* Ti$_{2}$Au$_{6}$In (C2/m): r²SCAN average interband contribution to Im(ε) in the 800–2500 nm range 35
* SmGaSb$_{2}$ (C222$_{1}$): r2SCAN+rVV10 average interband contribution to Im(ε) in the 800–2500 nm range 23
* MoCo$_{3}$Ga$_{2}$ (P4/mmm): r²SCAN average interband contribution to Im(ε) in the 800–2500 nm range 38
* La$_{10}$Ge$_{3}$P$_{3}$ (P$\bar{6}$2m): r²SCAN average interband contribution to Im(ε) in the 800–2500 nm range 23
* Ca$_{2}$Ga$_{7}$Ge (P$\bar{4}$m2): r²SCAN average interband contribution to Im(ε) in the 800–2500 nm range 25
* Y$_{6}$AgZn$_{5}$ (Cmmm): r²SCAN average interband contribution to Im(ε) in the 800–2500 nm range 19
* Au2BiSb3 (R-3): r2SCAN+rVV10 average interband contribution to Im(ε) in the 800–2500 nm range 40
* Pd$_{2}$PtCu$_{5}$ (I4/mmm): r²SCAN average interband contribution to Im(ε) in the 800–2500 nm range 47
* Cu$_{2}$Ge$_{2}$AsP$_{3}$ (C2): r²SCAN average interband contribution to Im(ε) in the 800–2500 nm range 15
* Au$_{8}$In$_{2}$Al (C2/m): r²SCAN average interband contribution to Im(ε) in the 800–2500 nm range 56
* Zr4TcZn3 (No. 123): r²SCAN average interband contribution to Im(ε) in the 800–2500 nm range 30
* La2InGa2 (P4/mbm): r²SCAN average interband contribution to Im(ε) in the 800–2500 nm range 36
* Hf$_{2}$Ru$_{5}$GaB$_{2}$ (P4/mbm): r²SCAN average interband contribution to Im(ε) in the 800–2500 nm range 27
* Mg$_{15}$Si (P$\bar{6}$m2): r²SCAN average interband contribution to Im(ε) in the 800–2500 nm range 80
* TiRuP (P-62m): r²SCAN average interband contribution to Im(ε) in the 800–2500 nm range 33
* Y$_{8}$InSe$_{4}$ (I4/m): r2SCAN+rVV10 average interband contribution to Im(ε) in the 800–2500 nm range 29